{"formula": "InGa5Sn", "sg": "P4/mmm", "xc": "r2SCAN", "mean Bader charge (In) [e]": 0.20, "mean Bader charge (Ga) [e]": -0.06, "mean Bader charge (Sn) [e]": 0.07}
{"formula": "Sc12TiIn3", "sg": "P4/mmm", "xc": "r2SCAN", "resistivity times mean free path along worst axis [×10⁻¹⁶ Ω m²]": 54.7, "spin polarisation of current [%]": 44}
{"formula": "Cu5O4(PO4)2", "sg": "P2_1/c", "xc": "r2SCAN", "electrons per atom (filled shells, Cu 3d)": 9.1, "band centre from the Fermi level (filled shells, Cu 3d) [eV]": -2.95, "electrons per atom (filled shells, P 3p)": 1.1, "band centre from the Fermi level (filled shells, P 3p) [eV]": -5.82, "electrons per atom (filled shells, O 2p)": 5.0, "band centre from the Fermi level (filled shells, O 2p) [eV]": -3.73}
{"formula": "Mg2Ti5C3", "sg": "R-3m", "xc": "r2SCAN", "interband ε2 (0.5 eV)": 58, "interband ε2 (0.75 eV)": 28, "interband ε2 (1 eV)": 23, "interband ε2 (1.25 eV)": 19, "interband ε2 (1.5 eV)": 16, "interband ε2 (2 eV)": 15}
{"formula": "NbRuPd", "sg": "C2/m", "xc": "r2SCAN", "electrons per atom (filled shells, Nb 4d)": 4.0, "band centre from the Fermi level (filled shells, Nb 4d) [eV]": -2.85, "electrons per atom (filled shells, Ru 4d)": 7.3, "band centre from the Fermi level (filled shells, Ru 4d) [eV]": -2.51, "electrons per atom (filled shells, Pd 4d)": 9.2, "band centre from the Fermi level (filled shells, Pd 4d) [eV]": -3.57}
{"formula": "KAlSi", "sg": "P-6m2", "xc": "PBEsol", "formation energy [eV/atom]": -0.02}
{"formula": "TaCo(110) surface", "sg": "Cmcm", "case": "8.5 Å thick", "xc": "r2SCAN", "density of states within about 0.2 eV of the Fermi level [states/eV per atom]": 0.988}
{"formula": "PbSnS3", "sg": "Pnma", "xc": "r2SCAN + spin-orbit coupling", "remark": "The undoped crystal's own electrons and holes change the coefficient by 10 μV/K or more up to 10¹⁸ per cm³ at 900 K, and the second set's often at heavier doping and lower temperature too. Those values hang on the gap, and on giving electrons and holes the same relaxation time. r2SCAN usually makes a gap too narrow. HSE06 gives these bands a gap of 1.56 eV", "undoped Seebeck coefficient (a, 600 K) [μV/K]": 781, "undoped Seebeck coefficient (a, 900 K) [μV/K]": 442, "undoped Seebeck coefficient (b, 600 K) [μV/K]": -268, "undoped Seebeck coefficient (b, 900 K) [μV/K]": -170, "undoped Seebeck coefficient (c, 600 K) [μV/K]": -798, "undoped Seebeck coefficient (c, 900 K) [μV/K]": -568}
{"formula": "Ba2Mg2As3", "sg": "C2/m", "xc": "r2SCAN+rVV10", "nearest neighbours (As–As) [Å]": 2.51, "nearest neighbours (Mg–As) [Å]": 2.61, "nearest neighbours (Ba–As) [Å]": 3.29}
{"formula": "CaCu3O4", "sg": "Pm-3n", "case": "temperature: 300", "xc": "Boltzmann equation in the hybrid HSE06", "mean width of the phonons, as a share of their frequency, at 300 K by the Boltzmann equation in HSE06 [%]": 1.30}
{"formula": "Y5Cu2Te2", "sg": "Cmce", "xc": "r2SCAN+rVV10", "net magnetic moment [μB/atom]": 0.08}
{"formula": "TiNi4Zn5", "sg": "P4/mmm", "xc": "r2SCAN", "states at the Fermi level [per eV per atom]": 0.44}
{"formula": "KTl3Br4", "sg": "Cmmm", "xc": "HSE06", "computed band gap [eV]": 2.91}
{"formula": "PtSi64", "sg": "R-3m", "xc": "r2SCAN", "hole mass (in the ab plane) [m_e]": 0.26, "hole mass (along c) [m_e]": 1.1}
{"formula": "Pt5Al", "sg": "P4/mmm", "case": "(110) surface, 9.8 Å film", "xc": "HSE06", "density of states within about 0.2 eV of the Fermi level [states/eV per atom]": 0.574}
{"formula": "Y3Au4Si4", "sg": "Immm", "xc": "r2SCAN", "interband ε2 (3 eV)": 12, "interband ε2 (5 eV)": 10}
{"formula": "CaMg2VF8", "sg": "Cmmm", "xc": "HSE06", "computed least direct gap [eV]": 3.89}
{"formula": "Na2CdThS4", "sg": "P2/m", "xc": "r2SCAN", "field gradient Vzz (Cd) [×10²¹ V/m²]": 5.16, "field gradient's asymmetry (Cd)": 0.47, "field gradient Vzz (Th) [×10²¹ V/m²]": 11.2, "field gradient's asymmetry (Th)": 0.47, "quadrupole coupling size (Th) [MHz]": 843, "highest NQR line (Th) [MHz]": 243}
{"formula": "Hf4GaC2S", "sg": "P-6m2", "xc": "r2SCAN", "field gradient Vzz (S) [×10²¹ V/m²]": 3.65, "field gradient's asymmetry (S)": 0.00, "quadrupole coupling size (S) [MHz]": 6.12, "highest NQR line (S) [MHz]": 3.06}
{"formula": "Mg2P2Se6", "sg": "R-3", "case": "Cl_Se defect", "xc": "r2SCAN+rVV10 with HSE06 band edges", "emission width at 300 K (electron capture at charge 0) [eV]": 0.47}
{"formula": "C4H6N2O4S", "sg": "P-1", "xc": "r2SCAN+rVV10", "nearest neighbours (H–O) [Å]": 1.02, "nearest neighbours (H–N) [Å]": 1.06, "nearest neighbours (C–H) [Å]": 1.08, "nearest neighbours (C–N) [Å]": 1.33, "nearest neighbours (O–S) [Å]": 1.45}
{"formula": "Zr2AuAg", "sg": "P4mm", "xc": "PET-OMAD-S (machine-learned potential)", "remark": "without LO-TO splitting", "highest zone-center phonon frequency [cm-1]": 210}
{"formula": "half-Heusler TaRuSb", "case": "Va_Ta defect, under the most favorable growth conditions for the defect", "xc": "r2SCAN with HSE06 band edges", "formation energy with Fermi level in mid gap [eV]": 2.28}
{"formula": "Sr2Pt4Sn3Bi", "sg": "P-4m2", "xc": "r2SCAN", "mean Bader basin volume (Sr) [Å³]": 19.5, "mean Bader basin volume (Pt) [Å³]": 27.5, "mean Bader basin volume (Sn) [Å³]": 21.5, "mean Bader basin volume (Bi) [Å³]": 25.2}